First-principles data

Al6 Se7 in P21/m | DFT-LDA | cell volume: 527.2 Å³ | number of formula units Z: 2
Li2ScBS4 in I-4 | hybrid DFT (HSE06) | cell volume (16 atoms): 303.2 Å³ | volume per atom: 18.95 Å³
Pd4PtSb2 in P4/mmm | DFT (r2SCAN) | cell volume (7 atoms): 123.0 Å³
ordered HfSe1.5Te0.5 in Pm | MACE-MPA-0+D3(BJ) (machine-learned potential) | cell volume (6 atoms): 154.0 Å³
Mg2 N3 Re1 in C2/c | DFT (r2SCAN) | cell volume (24 atoms): 232.6 Å³
Au2AgIn2Sn in P-4m2 | rMS-RPBEl | cell volume: 138.6 Å³ | number of atoms in the cell: 6 | volume per atom: 23.11 Å³
C6 Hf1 Ta2 V3 in P4/mmm | DFT (r2SCAN) | cell volume: 124.5 Å³ | number of formula units Z: 1
Au1 La1 O1 S2 in P21 | DFT (r2SCAN) | cell volume: 230.5 Å³ | number of formula units Z: 2
Ru3 Ta1 in P63/mmc | SevenNet-0 (machine-learned potential) | cell volume: 119.4 Å³ | number of atoms in the cell: 8
NbTcS4 in Pm | HSE06+D3 | cell volume: 101.2 Å³ | number of atoms in the cell: 6 | volume per atom: 16.86 Å³
Ba6 Ca8 Sr1 in R-3 | DFT (r2SCAN) | cell volume (hexagonal axes): 2372 Å³ | number of atoms in the cell: 45 | volume per atom: 52.72 Å³
Ba2 I1 Na1 O6 in Fm-3m | DFT (PBEsol) | cell volume (40 atoms): 579.1 Å³
Rh8 Ta1 in I4/mmm | DFT (r2SCAN) | cell volume (18 atoms): 254.7 Å³
Ca1 Mn4 N4 Sr1 in P-3m1 | r2SCAN+rVV10 | cell volume (10 atoms): 130.7 Å³
Ba1 Cu2 O3 in Cmmm | DFT (r2SCAN) | cell volume (12 atoms): 179.1 Å³
Ba1 Mo4 O24 P6 in P1 | r2SCAN+U | cell volume: 480.9 Å³ | number of formula units Z: 1